* tetragonal SnMgN$_2$ in No. 122, antisite Sn on the N sublattice: r2SCAN with HSE06 band edges (+1/0) charge transition level above the VBM 1.61 eV, (+1/0) charge transition level below the CBM 0.57 eV
* tetragonal MoVTiO$_6$ in No. 102: r2SCAN+U shifted to the HSE06 gap RI (long-wavelength limit) 2.64, optical permittivity ε$_{opt}$ 6.99, n(589 nm) 2.84, birefringence in the long-wavelength limit 0.132, birefringence at 589 nm 0.031, optical absorption edge at 1 μm⁻¹ (direct transitions only) 1.72 eV
* trigonal Fr$_3$Sb$_2$Cl$_9$ in No. 164: r2SCAN+rVV10 E_above_hull 0.0 meV atom⁻¹, theoretical density 4.43 g/cc, DFT+SOC formation energy -1.689 eV/atom
* triclinic NaMnC$_2$O$_6$ in No. 2: r2SCAN+U energy offset ΔE to the next same-spin valence band 0.47 eV
* monoclinic ZrO$_2$, defect pair of a Nb-on-Zr substitution and a Ca-on-Zr substitution: PBE0 (−1/−2) charge transition level above the VBM 4.61 eV, (−2/−3) charge transition level above the VBM 5.23 eV
* orthorhombic Zr$_2$CaSrO$_6$ in No. 65, conduction electrons: r2SCAN + spin-orbit coupling maximum PF/τ at 300 K 8.1 ×10¹⁰ W/(m K² s), maximum PF/τ at 600 K 24 ×10¹⁰ W/(m K² s), maximum PF/τ at 900 K 44 ×10¹⁰ W/(m K² s)
* tolovkite (IrSbS): DFT (r2SCAN) frequency of the most intense Raman mode 110 cm-1, percentage contribution of the strongest mode to the total integrated Raman intensity 36, differential Raman cross section per unit volume of the strongest line 3600 ×10⁻⁹ per cm per sr, Raman scattering efficiency dS/dΩ summed over all modes 9800 ×10⁻⁹ per cm per sr, directionally averaged high-frequency permittivity 14.54
* trigonal NpAgNaCl$_6$ in No. 163: r2SCAN+U band center ε_3p − E$_{VBM}$ of occupied Cl states -2.15 eV
* orthorhombic SnBeN$_2$ in No. 33: hybrid DFT (HSE06) calculated electronic band gap 2.56 eV
* monoclinic GeOSe in No. 14, at T = 300 K: r2SCAN+rVV10 median velocity of the phonons responsible for heat conduction 1.8 km s⁻¹
* tetragonal Al$_3$Zn$_4$AuY$_2$ in No. 115: DFT (r2SCAN) wavelength of the dip in R(λ) 450 nm, reflectance at the dip 49 %
* trigonal La$_2$SrTe$_3$ in No. 164: r2SCAN+rVV10 tellurium 5p band centre (filled states only, Fermi level at zero) -3.88 eV
* PaMoO5 in C2/c: hybrid DFT (HSE06) maximum absolute site-projected moment within Mo spheres 0.49 μ_B
* cubic YLa$_6$S$_8$ in No. 225: r2SCAN+rVV10 first-neighbor distance r(Y–S) 2.78 Å, first-neighbor distance r(La–S) 2.92 Å
* orthorhombic Pt$_3$Rb$_4$S$_5$ in No. 69, (001) surface plane: DFT (r2SCAN) E$_{vac}$ − E$_{VBM}$ 2.64 eV
* In2SiSTe2 in P3m1: DFT (LDA) (remark: doubtful: it relaxed to a cell whose proportions differ from the given one's by over 8%) lowest q = 0 optical phonon frequency ν$_{opt}$ (minus sign if imaginary) 54.92 cm-1
* Ba2TiSnO6 in Fm-3m, Sn vacancy: r2SCAN with HSE06 band edges unpaired-spin count for q = +2 0.00, unpaired-spin count for q = +1 1, unpaired-spin count for q = 0 0.00, unpaired-spin count for q = -4 0.00
* hexagonal Ni$_{12}$Gd$_2$As$_7$ in No. 174: DFT (r2SCAN) shear modulus 52.9 GPa, modulus of elasticity in tension 143 GPa, Poisson's ratio 0.35, theoretical density 8.94 g/cc, inverse volume compressibility 157 GPa, A^U 0.07
* rhombohedral CeKO$_2$ in No. 166: r2SCAN+U mean net atomic charge of K from Bader analysis 0.81 e, mean net atomic charge of Ce from Bader analysis 2.02 e, mean net atomic charge of O from Bader analysis -1.41 e
* rhombohedral Cu$_5$S$_2$SeTe$_2$ in No. 160: optB86b-vdW (remark: doubtful: it includes the strain energy of another functional's geometry) formation energy -0.11 eV/atom
* trigonal CoHf$_6$P$_2$ in No. 157, Nb-on-Hf substitution (14-fold site), 1 of 18 replaced: hybrid DFT (HSE06) substitution energy 0.04 eV
* rhombohedral SmNaSe$_2$ in No. 166, Sm vacancy: hybrid DFT (HSE06) (remark: further charges may be stable; 4f levels left out) (+3/+1) charge transition level above the VBM 0.40 eV, (+3/+1) charge transition level below the CBM 2.14 eV, (+1/−1) charge transition level above the VBM 0.93 eV, (+1/−1) charge transition level below the CBM 1.61 eV, (−1/−3) charge transition level above the VBM 1.09 eV, (−1/−3) charge transition level below the CBM 1.45 eV
* RbMnICl6 in Cm: r2SCAN+U+rVV10 shifted to the HSE06 gap calculated absorption threshold measured from the band-gap energy 0.00 eV, optical absorption edge at 10 μm⁻¹ (direct transitions only) 1.37 eV, linear absorption coefficient (direct transitions, 589 nm) 15 per μm, photovoltaic efficiency limit of a 0.5 μm film from direct optical transitions 32.8 %
* trigonal Os$_6$WNb in No. 164: PET-OMat-S (machine-learned potential) isotropic shear modulus μ (Hill approximation) 157.1 GPa, Hill Young's modulus E$_H$ 404.5 GPa, C11 529.1 GPa, C12 225.4 GPa, C13 188.2 GPa, C33 591.5 GPa
* tetragonal IrCuSr$_2$O$_6$ in No. 87: DFT (r2SCAN) shear modulus 55.4 GPa, modulus of elasticity in tension 147 GPa, Poisson's ratio 0.32, theoretical density 7.14 g/cc, inverse volume compressibility 137 GPa, A^U 0.46
* CuAu(101) coating on BaO-ended cubic perovskite-structured barium stannate (001): r2SCAN+rVV10 (remark: this method failed a lab check: a work of adhesion's change between two substrates) reversible work per unit area to separate the interface into two free surfaces 0.78 J/m^2, W$_{ad}$ (capped at 2γ_metal) 0.78 J/m^2, θ$_c$ 116 degrees
* orthorhombic IrZrGe in No. 62: DFT (r2SCAN) EFG V$_{zz}$ (Zr) -4.54 ×10²¹ V/m², EFG asymmetry parameter η at the Zr site 0.20, absolute value of eQV_zz/h at the zirconium nucleus 19.3 MHz, maximum zirconium nuclear quadrupole resonance (NQR) frequency 5.75 MHz, EFG V$_{zz}$ (Ge) 0.95 ×10²¹ V/m², EFG asymmetry parameter η at the Ge site 0.74
* monoclinic Bi$_6$ZnO$_{15}$P$_2$ in No. 5, Bi vacancy, 4c (0.07, 1.01, 0.92): r2SCAN with HSE06 band edges (remark: further charges may be stable) (+2/+1) charge transition level above the VBM 0.45 eV, (+2/+1) charge transition level below the CBM 3.60 eV, (+1/−3) charge transition level above the VBM 1.34 eV, (+1/−3) charge transition level below the CBM 2.72 eV
* monoclinic Al$_5$Co$_2$Rh$_2$Ru in No. 8, (010) surface plane, 8.2 Å slab: GAM density of electronic states g(E) within roughly 0.2 eV on either side of the Fermi level 0.639 states/eV per atom
* Co2Al in P-3m1: DFT (r2SCAN) theoretical density 7.00 g/cc, energy above the convex hull of competing phases 36 meV atom⁻¹, cohesion energy 4.67 eV/atom, N(E$_F$) 0.43 per eV per atom
* indium monoselenide (0001) [R3m] with a silver tetrafluoroaurate (112) [I4/mcm] overlayer: r2SCAN+rVV10 work per unit area to separate the interface into two free surfaces 0.32 J/m^2, minimum interfacial distance 2.81 Å, interface dipole barrier 0.70 eV
* tetragonal MgAs$_2$ in No. 98, holes: HSE06 + spin-orbit coupling absolute Seebeck coefficient S(T = 300 K) at doping level N = 1e+18 cm⁻³ 378 uV/K, absolute Seebeck coefficient S(T = 300 K) at doping level N = 1e+19 cm⁻³ 192 uV/K, absolute Seebeck coefficient S(T = 300 K) at doping level N = 1e+20 cm⁻³ 65 uV/K, absolute Seebeck coefficient S(T = 300 K) at doping level N = 1e+21 cm⁻³ 56 uV/K